{"formula": "monoclinic Zr₂NbSe₄", "sg": "C2/m, No. 12", "xc": "r2SCAN meta-GGA", "distance to the convex hull [meV atom⁻¹]": 79, "cohesive energy [eV atom⁻¹]": 5.31, "total DOS at the Fermi energy [per eV per atom]": 0.33, "bare electronic specific heat coefficient γ [mJ/(mol K²)]": 5.46, "D_calc [g/cm³]": 6.29}
{"formula": "orthorhombic HfV₅Ga₆", "sg": "Cmmm, No. 65", "xc": "r2SCAN meta-GGA", "distance to the convex hull [meV atom⁻¹]": 67, "cohesive energy [eV atom⁻¹]": 4.21, "total DOS at the Fermi energy [per eV per atom]": 0.40, "bare electronic specific heat coefficient γ [mJ/(mol K²)]": 11.4, "D_calc [g/cm³]": 7.87, "formation enthalpy with spin-orbit coupling [eV atom⁻¹]": -0.312}
{"formula": "orthorhombic Zr₃Rh₅", "sg": "Cmcm, No. 63", "xc": "r2SCAN meta-GGA", "distance to the convex hull [meV atom⁻¹]": 0.0, "cohesive energy [eV atom⁻¹]": 6.40, "total DOS at the Fermi energy [per eV per atom]": 0.36, "bare electronic specific heat coefficient γ [mJ/(mol K²)]": 6.88, "D_calc [g/cm³]": 9.95}
{"formula": "orthorhombic Ca₂CuZn₃", "sg": "Fmmm, No. 69", "xc": "r2SCAN meta-GGA", "distance to the convex hull [meV atom⁻¹]": 39, "cohesive energy [eV atom⁻¹]": 2.31, "total DOS at the Fermi energy [per eV per atom]": 0.52, "bare electronic specific heat coefficient γ [mJ/(mol K²)]": 7.32, "D_calc [g/cm³]": 4.45}
{"formula": "tetragonal Ni₂Sc₃B₂N₃", "sg": "I4/mmm, No. 139", "xc": "r2SCAN meta-GGA", "distance to the convex hull [meV atom⁻¹]": 27, "cohesive energy [eV atom⁻¹]": 6.22, "total DOS at the Fermi energy [per eV per atom]": 0.31, "bare electronic specific heat coefficient γ [mJ/(mol K²)]": 7.3, "D_calc [g/cm³]": 5.07}
{"formula": "monoclinic Sc₂AlGe₂", "sg": "C2/m, No. 12", "xc": "r2SCAN meta-GGA", "distance to the convex hull [meV atom⁻¹]": 58, "cohesive energy [eV atom⁻¹]": 4.56, "total DOS at the Fermi energy [per eV per atom]": 0.33, "bare electronic specific heat coefficient γ [mJ/(mol K²)]": 3.90, "D_calc [g/cm³]": 4.73}
{"formula": "monoclinic Y₈IrGa₂", "sg": "C2/m, No. 12", "xc": "r2SCAN meta-GGA", "distance to the convex hull [meV atom⁻¹]": 73, "cohesive energy [eV atom⁻¹]": 4.60, "total DOS at the Fermi energy [per eV per atom]": 0.64, "bare electronic specific heat coefficient γ [mJ/(mol K²)]": 16.7, "D_calc [g/cm³]": 5.86, "formation enthalpy with spin-orbit coupling [eV atom⁻¹]": -0.439}
{"formula": "tetragonal Rb₂BaBi₂O₇", "sg": "I4/mmm, No. 139", "xc": "r2SCAN meta-GGA", "distance to the convex hull [meV atom⁻¹]": 1, "cohesive energy [eV atom⁻¹]": 3.92, "total DOS at the Fermi energy [per eV per atom]": 0.19, "bare electronic specific heat coefficient γ [mJ/(mol K²)]": 5.4, "D_calc [g/cm³]": 6.81, "formation enthalpy with spin-orbit coupling [eV atom⁻¹]": -1.508}